Within r2SCAN, the (113) surface of GaTi2Ge3 (Amm2, #38) is found to have a r2SCAN energy change on adsorption of N2 without dissociation of -0.67 eV.
Ge substituting for Ga in PdNiGa (P4/nmm) (1 in 8) was studied in BEEF-vdW, where its average DOS within approximately ±0.4 eV of the Fermi level equals 0.649 states/eV per atom.
Within r2SCAN, AlGa3P4 (I-42m, #121) is found to have a shear modulus of 56.0 GPa, a Young's modulus of 139 GPa, a Poisson's ratio of 0.24, a calculated density of 3.68 g/cm3, a bulk modulus of 88.6 GPa and a universal anisotropy factor AU of 0.44.
An O self-interstitial in trirutile zinc tantalate was studied in r2SCAN with HSE06 band edges, where its zero-phonon line for hole capture in charge state -2 equals 2.38 eV and its classical activation barrier to radiationless hole capture at a centre of charge -2 equals 0.09 eV.
2H-niobium diselenide was studied in r2SCAN+rVV10, where its ratio of absorption cross-section to particle volume for a small sphere suspended in water at wavelengths of 400 to 700 nm equals 7.7 μm²/μm³ and its ratio of absorption cross-section to particle volume for a small sphere suspended in water at wavelengths of 700 to 1350 nm equals 3.3 μm²/μm³.
PuYRb2Se4 (P2/m, #10) was studied in HSE06, where its theoretical energy gap equals 1.98 eV.
C4H8Cl4N3O2P3 (Cc, #9) was studied in HSE06, where its theoretical direct gap Eg^dir equals 5.78 eV and its theoretical band gap with SOC equals 5.78 eV.
Within r2SCAN, CrN (chromium nitride) (Pmmn, #59) is found to have a Cr 3d PDOS per atom integrated over occupied states of 4.5, a barycentre of the filled part of the Cr 3d band referenced to the Fermi energy of -3.18 eV, a N 2p PDOS per atom integrated over occupied states of 4.1 and a barycentre of the filled part of the N 2p band referenced to the Fermi energy of -5.38 eV.
Electron transport in BaPF7 (P-1, #2) was studied in HSE06 + SOC, where its thermopower at 600 K for a doping level of 1e+18 cm⁻³ equals -518 uV/K, its thermopower at 600 K for a doping level of 1e+19 cm⁻³ equals -321 uV/K and its thermopower at 600 K for a doping level of 1e+20 cm⁻³ equals -142 uV/K.
Within r2SCAN, Pt9Pd2V (P4/mmm, #123) is found to have a V 3d projected DOS at the Fermi level (states/eV per V atom) of 1.55, a Pd 4d projected DOS at the Fermi level (states/eV per Pd atom) of 1.08 and a Pt 5d projected DOS at the Fermi level (states/eV per Pt atom) of 1.21.
amorphous Hf39La31Zr30 oxynitride with 38% N was studied in r2SCAN+rVV10 (remark: a learned potential made the glass), where its mass density (ρ) equals 7.345 g/cm3, its Young's modulus equals 114.968 GPa, its average cation coordination equals 5.975, its mean bond length equals 2.259 Å and its formation energy per atom equals -2.908 eV/atom.
AuPtPdTi (I-4m2, #119) was studied in r2SCAN, where its phonon cutoff energy equals 30 meV.
Within HSE06, Zn4Ni3Hf (I4/mmm, #139) is found to have a lowest optical phonon frequency at Γ (imaginary shown as negative) of -48.69 cm^-1.
Within HSE06, Mg on Cu's site next to a vacancy of O in Cu2O (Pn-3m) (remark: Mg_Cu–v_O(+1) has rearranged away from the named sites; Mg_Cu–v_O(0) has rearranged away from the named sites) is found to have a charge-state transition level (+1/0) referenced to the VBM of 1.42 eV and a charge-state transition level (+1/0) under the CBM of 0.61 eV.
Within r2SCAN, Cu8MgY3 (R3m, #160) is found to have a L* (CIELAB colour) of 80, an a* of 2, a yellowness (b*) of 8 and a colour coordinate C* (CIELAB) of 8.
Ba2CuF6 (Cmce) was studied in r2SCAN+U+rVV10, with HSE06's ε∞, where its ε(0) equals 10.1.